monoclinic MnCu2Br6 (space group C2/c, monoclinic)
functional: r2SCAN + SOC
orbital moment μL of Cu for b-axis magnetisation: 0.009 Bohr magnetons
orbital moment μL of Mn for b-axis magnetisation: 0.012 Bohr magnetons
μ_orb of Cu (spins ∥ [0.80 0 1]): 0.009 Bohr magnetons
μ_orb of Mn (spins ∥ [0.80 0 1]): 0.011 Bohr magnetons

tetragonal FeNiN (space group P4/mmm, tetragonal)
functional: r2SCAN + SOC
orbital contribution to the N magnetic moment with spins oriented along the c axis: 0.001 Bohr magnetons
N orbital magnetic moment (spin quantization axis along a): 0.002 Bohr magnetons

tetragonal CoCrV (space group P4/nmm, tetragonal)
functional: r2SCAN + SOC
orbital contribution to the V magnetic moment with spins oriented along the c axis: -0.013 Bohr magnetons
orbital contribution to the Co magnetic moment with spins oriented along the c axis: 0.060 Bohr magnetons
V orbital magnetic moment (spin quantization axis along a): -0.013 Bohr magnetons
Co orbital magnetic moment (spin quantization axis along a): 0.064 Bohr magnetons

cubic SnCrV6 (space group Pm-3, cubic)
functional: r2SCAN + SOC
V orbital magnetic moment (spin quantization axis along a): -0.005 Bohr magnetons
Cr orbital magnetic moment (spin quantization axis along a): -0.021 Bohr magnetons